Calculated properties

r2SCAN+D4 run on Ba₃Au₂Zn₂As₄ (P3̄m1) finished: atomic volume = 26.0 Å³ per atom